DFT results

Calculations on antisite Cu on the Au sublattice in CuAuGa2O4 [P-6m2] (under the most favorable growth conditions for the defect) with r2SCAN with HSE06 band edges (remark: Its formation energy is below zero at every Fermi level, so either the crystal takes up this defect in bulk, or a competing phase that would limit it isn't listed) yield an E_form at the VBM (q = 0) of -0.66 eV. Calculations on an interstitial H atom in ordered In0.5Ga1.5O3 [P-1] (under the most favorable growth conditions for the defect) with r2SCAN with HSE06 band edges yield an E_form at the VBM (q = +1) of -2.23 eV and an E_form at the VBM (q = 0) of 1.50 eV. With r2SCAN with HSE06 band edges, we obtain for Ni replacing Rh in ZnRhF5 [C2/c] (under the most favorable growth conditions for the defect) (remark: further charges may be stable) an E_form at the VBM (q = -1) of 1.19 eV. With r2SCAN with HSE06 band edges, we obtain for interstitial S in lithium orthothioborate (Li3BS3) [Pnma] (under the most favorable growth conditions for the defect) an E_form at the VBM (q = +2) of -0.04 eV, an E_form at the VBM (q = +1) of 0.34 eV, an E_form at the VBM (q = 0) of 0.83 eV, an E_form at the VBM (q = -1) of 4.06 eV and an E_form at the VBM (q = -2) of 6.22 eV. With r2SCAN with HSE06 band edges, we obtain for an interstitial H atom in Y3TaO7 [C222_1] (under the most favorable growth conditions for the defect) an E_form at the VBM (q = +1) of -1.81 eV and an E_form at the VBM (q = -1) of 4.59 eV. With r2SCAN with HSE06 band edges, we obtain for interstitial Al in calcium ferrite-type MgAl2O4 [Pnma] (in the growth that favours it most) (remark: further charges may be stable) an E_form at the VBM (q = +3) of -6.27 eV, an E_form at the VBM (q = +2) of -1.53 eV, an E_form at the VBM (q = +1) of 4.36 eV and an E_form at the VBM (q = 0) of 11.46 eV. With r2SCAN+rVV10 with HSE06 band edges, we obtain for antisite N on the B sublattice in hexagonal boron nitride (under the most favorable growth conditions for the defect) (remark: further charges may be stable; The perfect crystal gains by a distortion that a defect or a carrier set off in another calculation, so it is probably unstable at 0 K, and these numbers are for the undistorted form) an E_form at the VBM (q = +2) of 3.72 eV, an E_form at the VBM (q = +1) of 4.08 eV and an E_form at the VBM (q = 0) of 5.94 eV. Calculations on a Se vacancy defect in Sb2SeS2 [R-3m] (under the most favorable growth conditions for the defect) with r2SCAN+rVV10 with HSE06 band edges (remark: further charges may be stable) yield an E_form at the VBM (q = +2) of -1.39 eV and an E_form at the VBM (q = 0) of 0.09 eV. With r2SCAN+rVV10 with HSE06 band edges, we obtain for Te on Bi's site in rhombohedral Bi2Te3 [R-3m] (in the growth that favours it most) an E_form at the VBM (q = +1) of 0.14 eV, an E_form at the VBM (q = 0) of 0.84 eV and an E_form at the VBM (q = -1) of 1.20 eV. Calculations on a Ge vacancy defect in barium tetragermanate (BaGe4O9) [P321] (6g (0.15, 0.66, 0.59), in the defect's most favourable growth limit) with r2SCAN with HSE06 band edges yield an E_form at the VBM (q = +3) of -0.15 eV, an E_form at the VBM (q = +1) of 3.20 eV, an E_form at the VBM (q = 0) of 5.43 eV, an E_form at the VBM (q = -1) of 8.82 eV and an E_form at the VBM (q = -2) of 11.36 eV. Calculations on Cu on Ti's site in NaCuTiS3 [Pnma] (in the growth that favours it most) with r2SCAN with HSE06 band edges yield an E_form at the VBM (q = -2) of 2.15 eV. Calculations on Sb on Sn's site in half-Heusler ZrNiSn [F-43m] (in the growth that favours it most) with r2SCAN with HSE06 band edges (remark: further charges may be stable; Its formation energy is below zero at every Fermi level, so either the crystal takes up this defect in bulk, or a competing phase that would limit it isn't listed) yield an E_form at the VBM (q = +1) of -1.03 eV and an E_form at the VBM (q = 0) of -0.47 eV. With r2SCAN with HSE06 band edges, we obtain for a B vacancy defect in Sr6ScAl(BO3)6 [R-3] (under the most favorable growth conditions for the defect) an E_form at the VBM (q = +2) of 0.48 eV, an E_form at the VBM (q = +1) of 1.29 eV, an E_form at the VBM (q = 0) of 3.45 eV, an E_form at the VBM (q = -1) of 5.73 eV, an E_form at the VBM (q = -2) of 9.01 eV and an E_form at the VBM (q = -3) of 12.29 eV. With r2SCAN+rVV10 with HSE06 band edges, we obtain for an In vacancy defect in AgCdInSe3 [Cm] (under the most favorable growth conditions for the defect) (remark: further charges may be stable) an E_form at the VBM (q = +3) of 3.06 eV, an E_form at the VBM (q = +2) of 2.51 eV, an E_form at the VBM (q = +1) of 2.22 eV, an E_form at the VBM (q = -1) of 2.53 eV, an E_form at the VBM (q = -2) of 2.99 eV and an E_form at the VBM (q = -3) of 4.02 eV. With r2SCAN with HSE06 band edges, we obtain for C replacing N in Na2Li(NH2)3 [P4_2/m] (8k site at (0.2, 0.72, 0.34), chemical potentials set by the host's decomposition phases) an E_form at the VBM (q = +1) of 0.90 eV, an E_form at the VBM (q = 0) of 2.40 eV and an E_form at the VBM (q = -1) of 5.33 eV. With r2SCAN+rVV10 with HSE06 band edges, we obtain for Sn on Bi's site in BiIn3Te6 [P21/m] (in the growth that favours it most) (remark: further charges may be stable) an E_form at the VBM (q = -1) of -0.01 eV. Calculations on antisite B on the As sublattice in quartz-type boron arsenate (under the most favorable growth conditions for the defect) with r2SCAN with HSE06 band edges (remark: further charges may be stable) yield an E_form at the VBM (q = -1) of 5.84 eV and an E_form at the VBM (q = -2) of 9.67 eV. With r2SCAN with HSE06 band edges, we obtain for O replacing F in rutile zinc fluoride (under the most favorable growth conditions for the defect) (remark: further charges may be stable) an E_form at the VBM (q = +1) of 1.75 eV, an E_form at the VBM (q = 0) of 1.64 eV and an E_form at the VBM (q = -1) of 4.89 eV. With r2SCAN with HSE06 band edges, we obtain for interstitial Sr in SrCuAs [P6_3/mmc] (under the most favorable growth conditions for the defect) (remark: further charges may be stable) an E_form at the VBM (q = +2) of 5.12 eV, an E_form at the VBM (q = +1) of 5.38 eV and an E_form at the VBM (q = 0) of 5.87 eV. With r2SCAN with HSE06 band edges, we obtain for Tb replacing Ge in Ge(SeO3)2 [P2_1/c] (under the most favorable growth conditions for the defect) an E_form at the VBM (q = +3) of 3.13 eV, an E_form at the VBM (q = +2) of 2.79 eV, an E_form at the VBM (q = 0) of 3.62 eV and an E_form at the VBM (q = -1) of 4.94 eV. Calculations on Mg replacing Nd in BaNdGaO4 [P2_12_12_1] (under the most favorable growth conditions for the defect) with r2SCAN with HSE06 band edges (remark: further charges may be stable) yield an E_form at the VBM (q = +2) of 1.38 eV, an E_form at the VBM (q = +1) of 2.18 eV, an E_form at the VBM (q = 0) of 2.92 eV and an E_form at the VBM (q = -1) of 4.03 eV. Calculations on an Al vacancy defect in GaAl2N3 [Cc] (4a site at x = 0, y = 0.25, z = 0.5, growth conditions giving the lowest defect formation energy) with r2SCAN with HSE06 band edges yield an E_form at the VBM (q = +2) of 5.72 eV, an E_form at the VBM (q = -2) of 11.99 eV and an E_form at the VBM (q = -3) of 15.38 eV. With r2SCAN with HSE06 band edges, we obtain for Al replacing Sn in pyrite-type tin dioxide [Pa-3] (under the most favorable growth conditions for the defect) (remark: further charges may be stable) an E_form at the VBM (q = +2) of 0.64 eV, an E_form at the VBM (q = +1) of 1.55 eV, an E_form at the VBM (q = 0) of 2.57 eV and an E_form at the VBM (q = -1) of 3.59 eV. With r2SCAN with HSE06 band edges, we obtain for Ho replacing Cd in K2CdO2 [Pbcn] (under the most favorable growth conditions for the defect) an E_form at the VBM (q = +1) of -0.99 eV and an E_form at the VBM (q = 0) of 1.68 eV. With r2SCAN+rVV10 with HSE06 band edges, we obtain for Al on Zr's site in Hf3ZrS8 [R-3m] (in the growth that favours it most) an E_form at the VBM (q = +1) of 1.50 eV, an E_form at the VBM (q = 0) of 1.66 eV and an E_form at the VBM (q = -1) of 1.85 eV. Calculations on a Zn vacancy defect in ordered Mg0.5Zn0.5O [P3m1] (under the most favorable growth conditions for the defect) with r2SCAN with HSE06 band edges (remark: further charges may be stable) yield an E_form at the VBM (q = +2) of 3.75 eV, an E_form at the VBM (q = +1) of 4.36 eV, an E_form at the VBM (q = -1) of 5.40 eV and an E_form at the VBM (q = -2) of 7.62 eV. With r2SCAN with HSE06 band edges, we obtain for a Te vacancy defect in MgGeTeO6 [P-31c] (reservoirs: phases into which the host would decompose) (remark: further charges may be stable) an E_form at the VBM (q = +4) of 6.00 eV, an E_form at the VBM (q = +3) of 5.50 eV, an E_form at the VBM (q = +2) of 6.73 eV, an E_form at the VBM (q = +1) of 8.23 eV, an E_form at the VBM (q = 0) of 10.19 eV and an E_form at the VBM (q = -1) of 12.93 eV. Calculations on Sn replacing Bi in Bi2WO4(TeO3)2 [C2/c] (under the most favorable growth conditions for the defect) with r2SCAN+rVV10 with HSE06 band edges yield an E_form at the VBM (q = 0) of 1.93 eV and an E_form at the VBM (q = -1) of 3.88 eV. Calculations on antisite vanadium on the Ir sublattice in IrV3O9 [C2/c] (under the most favorable growth conditions for the defect) with r2SCAN with HSE06 band edges (remark: further charges may be stable) yield an E_form at the VBM (q = +2) of -0.72 eV, an E_form at the VBM (q = +1) of -0.66 eV and an E_form at the VBM (q = 0) of 0.03 eV. With r2SCAN with HSE06 band edges, we obtain for Mn replacing Zn in tetragonal Sr2ZnMoO6 (under the most favorable growth conditions for the defect) an E_form at the VBM (q = +5) of -8.46 eV, an E_form at the VBM (q = +4) of -7.76 eV, an E_form at the VBM (q = +3) of -6.90 eV, an E_form at the VBM (q = +2) of -5.88 eV and an E_form at the VBM (q = +1) of -3.01 eV. With r2SCAN with HSE06 band edges, we obtain for an interstitial H atom in CaBi2O4 [C2/m] (under the most favorable growth conditions for the defect) (remark: further charges may be stable) an E_form at the VBM (q = +1) of -1.55 eV, an E_form at the VBM (q = 0) of 1.15 eV and an E_form at the VBM (q = -1) of 4.19 eV. Calculations on Zn vacancy in Zn2VN3 [Cmc21] (in equilibrium with the phases into which the crystal would decompose) with r2SCAN with HSE06 band edges (remark: further charges may be stable) yield an E_form at the VBM (q = +4) of 1.78 eV, an E_form at the VBM (q = +3) of 2.48 eV, an E_form at the VBM (q = +2) of 3.37 eV, an E_form at the VBM (q = +1) of 4.31 eV, an E_form at the VBM (q = 0) of 5.40 eV and an E_form at the VBM (q = -2) of 6.29 eV.